Calculated properties

orthorhombic PuFeAl<sub>2</sub> (#63) by r2SCAN, quasi-harmonic to first order -> mean linear thermal expansion at 300 K by r2SCAN 12.45 10⁻⁶/K, mean linear thermal expansion from 300 to 1000 K by r2SCAN 13.3 10⁻⁶/K, mean Grüneisen parameter at 300 K by r2SCAN 1.44, thermal pressure coefficient at 300 K by r2SCAN 3.21 MPa/K
cubic Ni<sub>2</sub>TiO<sub>4</sub> (#227) by r2SCAN, quasi-harmonic to first order -> mean linear thermal expansion at 300 K by r2SCAN 6.3 10⁻⁶/K, mean linear thermal expansion from 300 to 1000 K by r2SCAN 7.7 10⁻⁶/K, mean Grüneisen parameter at 300 K by r2SCAN 1.19, thermal pressure coefficient at 300 K by r2SCAN 3.67 MPa/K